{"compound": "BaAl4Se7", "space_group": "Pc", "method": "HSE06", "unit cell volume [Å³]": 647.5, "number of atoms in the cell": 24}
{"compound": "Y8C3OSe4", "space_group": "R-3m", "method": "r2SCAN", "unit cell volume (hexagonal axes, 48 atoms) [Å³]": 947.0}
{"compound": "PdCoO2 delafossite", "method": "r2SCAN+rVV10", "unit cell volume (hexagonal axes, Z = 3) [Å³]": 121.5}
{"compound": "BiTlF6", "space_group": "R-3", "method": "HSE06", "unit cell volume (hexagonal axes, Z = 3) [Å³]": 509.4}